DFT results

We ran r²SCAN+rVV10 on K3MnSc3Te8 [R-3m] and found that its total magnetic moment per formula unit is 3.26 μB.

When Sr2BiO4 [Pbam] is calculated with r²SCAN, the M_tot is 0.00 μB per formula unit.

When UO2 [Fm-3m] is calculated with rVV10 (remark: in its own antiferromagnetic order), the net moment per formula unit is 0.00 μB.

When Ba₂SrMn₃O₉ [P6₃/mmc] is calculated with r²SCAN, the magnetic moment is 0.00 μB/formula unit.